We ran r2SCAN+rVV10 on Y4SiTe2Se (P2/m) and found that its energy above the convex hull is 0.0 meV/atom, its atomization energy per atom is 5.36 eV/atom, its density of states at the Fermi level is 0.36 per eV per atom, its bare Sommerfeld coefficient is 6.80 mJ/(mol K²), its volumetric mass density is 5.58 g cm⁻³ and its ΔEf with SOC is -1.616 eV/atom. We ran DFT-r2SCAN on Zr2CuSb (P21/m) and found that its energy above the convex hull is 71 meV/atom, its atomization energy per atom is 5.01 eV/atom, its density of states at the Fermi level is 0.71 per eV per atom, its bare Sommerfeld coefficient is 6.68 mJ/(mol K²), its volumetric mass density is 7.57 g cm⁻³ and its ΔEf with SOC is -0.556 eV/atom. We ran DFT-r2SCAN on Y4AlGe4 (C2/m) and found that its energy above the convex hull is 8 meV/atom, its atomization energy per atom is 4.84 eV/atom, its density of states at the Fermi level is 0.40 per eV per atom, its bare Sommerfeld coefficient is 8.55 mJ/(mol K²) and its volumetric mass density is 5.66 g cm⁻³. When Ca2NiSn2 (C2/m) is calculated with DFT-r2SCAN, the energy above the convex hull is 0.0 meV/atom, the atomization energy per atom is 3.67 eV/atom, the density of states at the Fermi level is 0.48 per eV per atom, the bare Sommerfeld coefficient is 5.60 mJ/(mol K²), the volumetric mass density is 5.08 g cm⁻³ and the ΔEf with SOC is -0.603 eV/atom. We ran DFT-PBEsol on InO (I4/mmm) and found that its minimum optical phonon frequency ω_min at the Γ point (imaginary modes negative) is 131.2 cm⁻¹, its mean coefficient of linear thermal expansion at room temperature is 6.921 ×10⁻⁶ K⁻¹, its linear thermal expansivity normal to the c-axis at room temperature is 8.984 ×10⁻⁶ K⁻¹, its linear thermal expansivity along c at room temperature is 2.795 ×10⁻⁶ K⁻¹, its Grüneisen constant γ at room temperature is 0.993 and its Cp at room temperature is 42.28 J/(mol K). When HfCo4As2 (P42/mnm) is calculated with DFT-r2SCAN, the energy above the convex hull is 73 meV/atom, the atomization energy per atom is 4.77 eV/atom, the density of states at the Fermi level is 0.34 per eV per atom, the bare Sommerfeld coefficient is 5.60 mJ/(mol K²), the volumetric mass density is 10.18 g cm⁻³ and the ΔEf with SOC is -0.335 eV/atom. We ran DFT-r2SCAN on YMg4Pd15 (P4/mmm) and found that its energy above the convex hull is 15 meV/atom, its atomization energy per atom is 4.16 eV/atom, its density of states at the Fermi level is 0.86 per eV per atom, its bare Sommerfeld coefficient is 40.4 mJ/(mol K²) and its volumetric mass density is 9.48 g cm⁻³. We ran DFT-r2SCAN on BaSr2CaIn4 (R-3m) and found that its energy above the convex hull is 55 meV/atom, its atomization energy per atom is 2.68 eV/atom, its density of states at the Fermi level is 0.50 per eV per atom, its bare Sommerfeld coefficient is 9.52 mJ/(mol K²) and its volumetric mass density is 5.03 g cm⁻³. When Mg2Ag5In5 (Pmmm) is calculated with DFT-r2SCAN, the energy above the convex hull is 206 meV/atom, the atomization energy per atom is 2.40 eV/atom, the density of states at the Fermi level is 0.32 per eV per atom, the bare Sommerfeld coefficient is 9.1 mJ/(mol K²) and the volumetric mass density is 7.09 g cm⁻³. We ran DFT-r2SCAN on CsK3Na8 (P3m1) and found that its energy above the convex hull is 4 meV/atom, its atomization energy per atom is 0.99 eV/atom, its density of states at the Fermi level is 0.56 per eV per atom, its bare Sommerfeld coefficient is 16.0 mJ/(mol K²) and its volumetric mass density is 1.16 g cm⁻³. When Ca2Co3Ag (R-3m) is calculated with PBEsol+DMFT, the γel is 120.00 mJ/(mol K²). When BiCu3O4 (Pm-3n) is calculated with r2SCAN+U, the energy above the convex hull is 136 meV/atom, the density of states at the Fermi level is 0.23 per eV per atom, the bare Sommerfeld coefficient is 4.32 mJ/(mol K²), the volumetric mass density is 8.27 g cm⁻³ and the ΔEf with SOC is -0.757 eV/atom. We ran r2SCAN+rVV10 on AgAlSnTe4 (I-4) and found that its vibrational entropy S_vib at T = 50 K is 64.4 J/(mol K), its vibrational entropy S_vib at T = 100 K is 140.0 J/(mol K), its vibrational entropy S_vib at T = 200 K is 241.5 J/(mol K), its vibrational entropy S_vib at T = 298 K is 306.6 J/(mol K), its vibrational entropy S_vib at T = 600 K is 425.6 J/(mol K) and its vibrational entropy S_vib at T = 1000 K is 514.5 J/(mol K). We ran DFT-r2SCAN on BaCuF4 (Cmc21) and found that its vibrational entropy S_vib at T = 50 K is 18.0 J/(mol K), its vibrational entropy S_vib at T = 100 K is 57.0 J/(mol K), its vibrational entropy S_vib at T = 200 K is 126.0 J/(mol K), its vibrational entropy S_vib at T = 298 K is 176.4 J/(mol K), its vibrational entropy S_vib at T = 600 K is 274.8 J/(mol K) and its vibrational entropy S_vib at T = 1000 K is 349.8 J/(mol K). We ran PBEsol+DMFT on Ni7Cu2 (10-10) (P-62m) (11.7-Å-thick slab) and found that its γel is 202.14 mJ/(mol K²). When MgPdZn (Cmcm) is calculated with DFT-r2SCAN, the energy above the convex hull is 21 meV/atom, the atomization energy per atom is 2.95 eV/atom, the density of states at the Fermi level is 0.24 per eV per atom, the bare Sommerfeld coefficient is 1.71 mJ/(mol K²) and the volumetric mass density is 7.13 g cm⁻³.